Within r2SCAN, CNAS (NbAl3Ca3Si2O14) (for T = 300 K) is found to have a phonon thermal conductivity (κph) of 1.8 W/m-K, a lattice thermal conductivity κ_pure of isotopically pure material of 1.8 W/m-K, a polycrystalline lattice thermal conductivity (100 nm grain size) of 1.8 W/m-K, a lattice thermal diffusivity αL of 0.76 mm²/s, a constant-volume heat capacity of 2.40 MJ/(m³ K) and a heat-capacity-weighted anharmonic linewidth (% of frequency) of 3.9.
Within r2SCAN+U, MnZnP2O7 (space group #14) (for T = 600 K) is found to have a phonon thermal conductivity (κph) of 1.9 W/m-K, a lattice thermal conductivity κ_pure of isotopically pure material of 1.9 W/m-K, a polycrystalline lattice thermal conductivity (100 nm grain size) of 1.7 W/m-K, a lattice thermal diffusivity αL of 0.59 mm²/s, a constant-volume heat capacity of 3.15 MJ/(m³ K) and a heat-capacity-weighted anharmonic linewidth (% of frequency) of 5.8.
BaAl(BO3)F2 (space group P-62c) (at 600 K) was studied in r2SCAN, where its a-axis lattice thermal conductivity equals 1.8 W/m-K, its lattice thermal conductivity along [010] equals 1.8 W/m-K and its κL,c equals 1.4 W/m-K.
Within r2SCAN, the copper zinc chromium selenide Cu3ZnCr8Se16 (space group #160) (for T = 600 K) (remark: metallic, and in good metals electrons carry most of the heat; the lattice part leaves out scattering by electrons, so may be too high) is found to have an a-axis lattice thermal conductivity of 4.8 W/m-K, a lattice thermal conductivity along [010] of 4.8 W/m-K and a κL,c of 5.1 W/m-K.
Within r2SCAN, MgBaPF (space group #129) (for T = 300 K) is found to have an a-axis lattice thermal conductivity of 7.2 W/m-K, a lattice thermal conductivity along [010] of 7.2 W/m-K and a κL,c of 3.2 W/m-K.
Within r2SCAN, DyNiSb (space group F-43m) (at 300 K) is found to have a phonon thermal conductivity (κph) of 9.3 W/m-K, a lattice thermal conductivity κ_pure of isotopically pure material of 9.5 W/m-K, a polycrystalline lattice thermal conductivity (100 nm grain size) of 6.4 W/m-K, a lattice thermal diffusivity αL of 4.9 mm²/s, a constant-volume heat capacity of 1.90 MJ/(m³ K) and a heat-capacity-weighted anharmonic linewidth (% of frequency) of 1.0.
Within r2SCAN+rVV10, the strontium tin selenide Sr5SnSe6 (space group #12) (for T = 300 K) is found to have a phonon thermal conductivity (κph) of 3.2 W/m-K, a lattice thermal conductivity κ_pure of isotopically pure material of 3.3 W/m-K, a polycrystalline lattice thermal conductivity (100 nm grain size) of 2.5 W/m-K, a lattice thermal diffusivity αL of 2.4 mm²/s, a constant-volume heat capacity of 1.35 MJ/(m³ K) and a heat-capacity-weighted anharmonic linewidth (% of frequency) of 3.2.
Within r2SCAN, Cd5OS4 (space group #119) (for T = 300 K) is found to have an a-axis lattice thermal conductivity of 6.7 W/m-K, a lattice thermal conductivity along [010] of 6.7 W/m-K and a κL,c of 4.4 W/m-K.
Within r2SCAN, the copper indium aluminum selenide Cu2InAlSe4 (space group #121) (for T = 300 K) is found to have an a-axis lattice thermal conductivity of 5.8 W/m-K, a lattice thermal conductivity along [010] of 5.8 W/m-K and a κL,c of 5.4 W/m-K.
Sc2TeSe2 (space group #71) (for T = 600 K) was studied in r2SCAN+rVV10, where its a-axis lattice thermal conductivity equals 3.3 W/m-K, its lattice thermal conductivity along [010] equals 3.6 W/m-K and its κL,c equals 2.1 W/m-K.
CaMg2As2 (space group P-3m1) (at 600 K) was studied in r2SCAN, where its phonon thermal conductivity (κph) equals 3.2 W/m-K, its lattice thermal conductivity κ_pure of isotopically pure material equals 3.3 W/m-K, its polycrystalline lattice thermal conductivity (100 nm grain size) equals 2.6 W/m-K, its lattice thermal diffusivity αL equals 1.9 mm²/s, its constant-volume heat capacity equals 1.74 MJ/(m³ K) and its heat-capacity-weighted anharmonic linewidth (% of frequency) equals 2.5.
chromium niobate (space group #12) (for T = 300 K) was studied in r2SCAN+U, where its a-axis lattice thermal conductivity equals 18 W/m-K, its lattice thermal conductivity along [010] equals 28 W/m-K and its κL,c equals 17 W/m-K.